Computed values

1. MnCrVO4 (space group Imma): r²SCAN+U pressure derivative of the band gap -8.1 meV/GPa, calculated bandgap volume deformation potential αV 1.47 eV, calculated direct band gap deformation potential ∂Eg,dir/∂ln V 0.98 eV, logarithmic volume derivative of the magnetic moment 0.20, bulk modulus of elasticity 183 GPa
2. Cs3HS2O8 (space group C2/m): r2SCAN pressure derivative of the band gap 210 meV/GPa, calculated bandgap volume deformation potential αV -4.72 eV, calculated direct band gap deformation potential ∂Eg,dir/∂ln V -4.77 eV, bulk modulus of elasticity 22.4 GPa
3. Mg4P6N12S (space group I-43m): r2SCAN pressure derivative of the band gap 45.1 meV/GPa, calculated bandgap volume deformation potential αV -6.91 eV, calculated direct band gap deformation potential ∂Eg,dir/∂ln V -7.50 eV, bulk modulus of elasticity 153 GPa
4. Ba3Sb2O8 (space group R-3m): r2SCAN pressure derivative of the band gap 24.6 meV/GPa, calculated bandgap volume deformation potential αV -1.71 eV, calculated direct band gap deformation potential ∂Eg,dir/∂ln V -1.71 eV, bulk modulus of elasticity 69.7 GPa
5. MgNiO2 (space group P4/mmm): r²SCAN+U pressure derivative of the band gap 7.0 meV/GPa, calculated bandgap volume deformation potential αV -1.32 eV, calculated direct band gap deformation potential ∂Eg,dir/∂ln V -1.40 eV, logarithmic volume derivative of the magnetic moment 0.11, bulk modulus of elasticity 189 GPa
6. Ca2MgN2 (space group P21/c): r2SCAN pressure derivative of the band gap 112 meV/GPa, calculated bandgap volume deformation potential αV -5.94 eV, calculated direct band gap deformation potential ∂Eg,dir/∂ln V -5.94 eV, bulk modulus of elasticity 53.0 GPa
7. AlMo4S8 (space group F-43m): r2SCAN pressure derivative of the band gap -14.6 meV/GPa, calculated bandgap volume deformation potential αV 1.43 eV, calculated direct band gap deformation potential ∂Eg,dir/∂ln V 0.97 eV, logarithmic volume derivative of the magnetic moment 0.47, bulk modulus of elasticity 97.8 GPa
8. SrAs4 (space group P41212): r²SCAN+rVV10 pressure derivative of the band gap -58.3 meV/GPa, calculated bandgap volume deformation potential αV 1.86 eV, bulk modulus of elasticity 32.0 GPa
9. Tm10S19 (space group P42/n): r2SCAN (remark: 4f levels left out) pressure derivative of the band gap -29.3 meV/GPa, calculated bandgap volume deformation potential αV 2.78 eV, calculated direct band gap deformation potential ∂Eg,dir/∂ln V 2.47 eV, bulk modulus of elasticity 94.6 GPa
10. CuInF6 (space group C2/m): r²SCAN+rVV10 pressure derivative of the band gap -2.7 meV/GPa, calculated bandgap volume deformation potential αV 0.11 eV, calculated direct band gap deformation potential ∂Eg,dir/∂ln V 0.01 eV, logarithmic volume derivative of the magnetic moment 0.03, bulk modulus of elasticity 39.7 GPa
11. Na4GeSe4·14H2O (space group C2): r²SCAN+rVV10 pressure derivative of the band gap 83.2 meV/GPa, calculated bandgap volume deformation potential αV -1.90 eV, calculated direct band gap deformation potential ∂Eg,dir/∂ln V -2.25 eV, bulk modulus of elasticity 22.8 GPa
12. aurivilliusite (Hg2OI): r²SCAN+rVV10 pressure derivative of the band gap -14.7 meV/GPa, calculated bandgap volume deformation potential αV 0.50 eV, calculated direct band gap deformation potential ∂Eg,dir/∂ln V 0.00 eV, bulk modulus of elasticity 34.3 GPa